Simulation summary

Ba2 La1 Nb1 O6 (C2/m) by PET-MAD-S 1.6+D3(BJ) (machine-learned potential) → unit-cell volume (20 atoms) 320.1 Å³, volume per atom 16.01 Å³